DFT results

formula; functional; result
P3_121 GeO2(10-10)/P6_3/mmc AgCoO2(0001) stack; r2SCAN+rVV10; shortest nearest-neighbour distance across the interface 2.15 angstrom
Cmmm Nb5B6(010)/Fm-3m PbSe(110) stack; r2SCAN+rVV10; shortest nearest-neighbour distance across the interface 2.66 angstrom
Pm-3m Ti3InN(111)/Pnna BiTaO4(010) stack; r2SCAN+rVV10; "shortest nearest-neighbour distance across the interface 1.83 angstrom; interface dipole Δ 1.74 eV"
P3221 SiO2(01-11) on Pnma Sr3SiO(010); r2SCAN+rVV10; shortest nearest-neighbour distance across the interface 1.61 angstrom
Pnma PtSi(011)/Fd-3m Si(111) stack; r2SCAN+rVV10; "shortest nearest-neighbour distance across the interface 2.31 angstrom; interface dipole Δ -0.0464 eV"
Fm-3m LaSe(100)/P-3m1 Pr2O2S(01-11) stack; r2SCAN+rVV10; "shortest nearest-neighbour distance across the interface 2.26 angstrom; interface dipole Δ -0.0539 eV"
P4/mbm Nb3B2(110)/I-42m Ag2ZnSnS4(103) stack; r2SCAN+rVV10; "shortest nearest-neighbour distance across the interface 2.37 angstrom; interface dipole Δ -0.79 eV"
I4/mmm TaNi2(001)/Fm-3m PbSe(100) stack; r2SCAN+rVV10; shortest nearest-neighbour distance across the interface 2.37 angstrom
Fd-3m C(111) on R-3c TeO3(0001), fit 2; r2SCAN+rVV10; shortest nearest-neighbour distance across the interface 1.37 angstrom
F-43m SiC(100)/Pn-3m SiC2N4(100) stack; r2SCAN+rVV10; shortest nearest-neighbour distance across the interface 1.69 angstrom
Fm-3m LaH2(111)/R-3m CuAlO2(01-12) stack; r2SCAN+rVV10; "shortest nearest-neighbour distance across the interface 1.73 angstrom; interface dipole Δ -0.419 eV"
Fm-3m TaN(100)/I-43d Sc4C3(100) stack; r2SCAN+rVV10; shortest nearest-neighbour distance across the interface 2.02 angstrom
Pnma TiSi(001)/Pnma BaCO3(001) stack; r2SCAN+rVV10; "shortest nearest-neighbour distance across the interface 2.03 angstrom; interface dipole Δ 3.19 eV"
I4_1md TaAs(103)/Pnma Sr2Ge(001) stack; r2SCAN+rVV10; "shortest nearest-neighbour distance across the interface 2.55 angstrom; interface dipole Δ 2.49 eV"
Fm-3m ScB12(110)/P-4m2 InGaAs2(100) [zincblende (110)] stack; r2SCAN+rVV10; "shortest nearest-neighbour distance across the interface 2.03 angstrom; interface dipole Δ 0.950 eV"
P4/mmm NbRu(101)/Pm-3m KMgF3(100) stack; r2SCAN+rVV10; "shortest nearest-neighbour distance across the interface 2.19 angstrom; interface dipole Δ 1.47 eV"